Computed values

AgGaS2(101) (I-42d) grown on ZnSiAs2(101) (I-42d) was studied in HSE06 hybrid DFT (remark: this method missed its lab check), where its ΔEv (film relative to the substrate) equals -1.52 eV and its ΔEc (film relative to the substrate) equals -0.94 eV.
Within r2SCAN meta-GGA, InCu2Pt9 (P4/mmm) is found to have a N_5d(EF) of Pt in states/(eV·Pt atom) of 0.85, a N_3d(EF) of Cu in states/(eV·Cu atom) of 0.27, a N_5s(EF) of In in states/(eV·In atom) of 0.17 and a N_5p(EF) of In in states/(eV·In atom) of 0.13.
Ga2TlRbF8 (I-4) was studied in r2SCAN meta-GGA, where its bandgap (r2SCAN, SOC not included) equals 5.42 eV.
Nitrogen incorporated on the selenium sublattice in SnZnLi2Se4 (Pc) (Wyck. 2a, frac. coords. 0.12 0.18 0.5) was studied in DD-RSH-CAM (remark: further charges may be stable), where its E(0/−1) - E_VBM equals 1.33 eV and its E_CBM - E(0/−1) equals 1.92 eV.
Sn3AgPt12 (P4/mmm) was studied in r2SCAN meta-GGA, where its N_5d(EF) of Pt in states/(eV·Pt atom) equals 0.75, its N_4d(EF) of Ag in states/(eV·Ag atom) equals 0.18, its N_5s(EF) of Sn in states/(eV·Sn atom) equals 0.076 and its N_5p(EF) of Sn in states/(eV·Sn atom) equals 0.11.
Within r2SCAN with spin–orbit coupling, Pb2K5F13 (C2/m) is found to have a SOC-induced valence-band spin splitting of 0.00 meV, a valence-band spin-splitting constant of 0.00 eV Å, a CB spin splitting of 0.00 meV and a spin-splitting strength α in the conduction band of 0.00 eV Å.
Within DFT (PBEsol), TeS (P1) ((001)-plane biaxial strain: -3%) is found to have a unit-cell parameter a of 3.944 Å, a b lattice parameter of 4.051 Å, a lattice constant c of 10.70 Å, a volumetric mass density of 5.282 g/cm^3, an average nearest-neighbor distance of 2.399 Å and a shortest Te nearest-neighbour distance of 2.529 Å.
GaPt2Sc4 (R-3m) was studied in r2SCAN meta-GGA, where its Vzz(Ga) equals -0.62 ×10²¹ V/m², its EFG asymmetry parameter η at the Ga site equals 0.00, its absolute value of the nuclear quadrupole coupling constant of gallium equals 2.57 MHz and its frequency of the uppermost Ga NQR line equals 1.29 MHz.
C20H16F8I4O4 (P-1) was studied in r2SCAN+rVV10, where its computed Eg^dir (with SOC) equals 3.37 eV.
Within r2SCAN meta-GGA, Cu10YBa (Pmmm) is found to have an imaginary part of the dielectric constant due to interband transitions at 0.5 eV of 104, an imaginary part of the dielectric constant due to interband transitions at 0.75 eV of 59, an imaginary part of the dielectric constant due to interband transitions at 1 eV of 30, an imaginary part of the dielectric constant due to interband transitions at 1.25 eV of 18, an imaginary part of the dielectric constant due to interband transitions at 1.5 eV of 12 and an imaginary part of the dielectric constant due to interband transitions at 2 eV of 9.5.
Pr5Sn3 (P63/mcm) was studied in r2SCAN meta-GGA, where its interstitial electron count per f.u. equals 0.08.
HgAu2SiTe4 (I-42m) was studied in DFT (PBEsol), where its single-crystal elastic constant C44 equals 24.33 GPa, its Hill-averaged Poisson ratio equals 0.369, its vL (polycrystal) equals 3.118 km s⁻¹, its polycrystalline transverse sound velocity equals 1.419 km s⁻¹ and its Debye temperature (elastic) equals 152.8 K.